{"formula": "Zr3Co2Ga4", "sg": "C2/m", "xc": "DFT (r2SCAN)", "largest on-site spin moment (sphere-integrated) [Bohr magnetons]": 1.42}
{"formula": "hexagonal Mg3Rh2CuIn3", "sg": "#189", "xc": "DFT (r2SCAN)", "theoretical VBM–CBM gap [eV]": 0.00}
{"formula": "rhombohedral Pt8PTe7", "sg": "#160", "xc": "DFT (r2SCAN)", "bulk modulus K [GPa]": 49}
{"formula": "cubic SrCaZnAl", "sg": "#216", "xc": "DFT (r2SCAN)", "reflectivity for light of wavelength 450 nm [%]": 64, "reflectivity for light of wavelength 550 nm [%]": 59, "reflectivity for light of wavelength 633 nm [%]": 52, "reflectivity for light of wavelength 650 nm [%]": 51}
{"formula": "monoclinic CrH2P3O10", "sg": "#14", "xc": "r2SCAN+U", "second-order elastic constant C11 [GPa]": 86.0, "second-order elastic constant C12 [GPa]": 26.1, "second-order elastic constant C13 [GPa]": 9.1, "second-order elastic constant C22 [GPa]": 97.5, "second-order elastic constant C23 [GPa]": 17.1, "second-order elastic constant C33 [GPa]": 74.7}
{"formula": "trigonal NaFeGaH6", "sg": "#149", "xc": "r2SCAN shifted to the HSE06 gap", "direct absorption edge (α = 1 μm⁻¹) [eV]": 3.61, "theoretical onset energy in excess of the band gap E_g [eV]": 0.16, "direct absorption edge (α = 10 μm⁻¹) [eV]": 4.17, "direct optical absorption coefficient α at λ = 589 nm [per μm]": 0.00, "ideal solar cell efficiency η (thickness L = 0.5 μm, direct absorption) [%]": 1.0}
{"formula": "NiSi2 on a Si(110) substrate, with interfacial In", "xc": "DFT (r2SCAN)", "areal energy density of the interface [J/m²]": 0.94}
{"formula": "trigonal SrIr2O6", "sg": "#162", "case": "(2-1-14)-oriented surface, terminated by SrO (out of SrIr2O2) over 2 O, Ir2O (out of SrIr2O2) and 2 O", "xc": "DFT (r2SCAN)", "E_SS − E_V (filled surface states) [eV]": 0.11, "mean tensile surface stress (τ_11 + τ_22)/2 [N/m]": 0.0}
{"formula": "cubic VCu", "sg": "#221", "xc": "hybrid DFT (HSE06)", "remark": "without LO-TO splitting", "ω_max(Γ) [cm⁻¹]": 214}
{"formula": "KSrRhF6", "sg": "P312", "case": "+0.5% biaxial strain in the (11-20) plane", "xc": "RS-DDH", "theoretical VBM–CBM gap [eV]": 7.34}
{"formula": "P6/mmm TaB2(10-11) on P2/c InNbO4(110)", "xc": "r2SCAN+rVV10", "remark": "this method failed a lab check: work of separation", "separation work [J/m²]": 1.50}
{"formula": "orthorhombic CaMg2Cu", "sg": "#63", "xc": "DFT (r2SCAN)", "plasma frequency [eV]": 4.94, "rms electron group velocity at E_F [×10⁵ m/s]": 6.50, "figure of merit ρ_0λ [×10⁻¹⁶ Ω m²]": 14.3, "lowest Drude plasma frequency [eV]": 3.96, "largest principal plasma frequency [eV]": 5.41, "product of bulk resistivity and mean free path (ρ_0λ) along the optimal axis [×10⁻¹⁶ Ω m²]": 12.1}
{"formula": "orthorhombic Zr3GeP", "sg": "#63", "xc": "DFT (r2SCAN)", "mean Zr Bader volume [Å3]": 16.9, "mean Ge Bader volume [Å3]": 26.8, "mean P Bader volume [Å3]": 23.0}
{"formula": "triclinic NaPdH2F8", "sg": "#2", "xc": "r2SCAN+rVV10", "density-of-states mass of conduction electrons [m_e]": 8.0, "effective density of states at the conduction band edge at 300 K [cm⁻³]": 5.7e+20, "energy separation to the next conduction band of the same spin [eV]": 2.46, "energy separation to the opposite-spin conduction band minimum [eV]": 2.32, "valence-band hole effective mass [m_e]": 6.0, "density of states effective mass of holes [m_e]": 9.4}
{"formula": "W3MoTe2Se6", "sg": "P-6m2", "case": "at 300 K", "xc": "r2SCAN+rVV10", "frequency at 50% cumulative lattice thermal conductivity for 100 nm grains [cm⁻¹]": 78, "frequency at 90% cumulative lattice thermal conductivity for 100 nm grains [cm⁻¹]": 121}
{"formula": "monoclinic ScAlZrSe5", "sg": "#12", "xc": "r2SCAN+rVV10", "total magnetic moment per atom [μ_B/atom]": 0.00}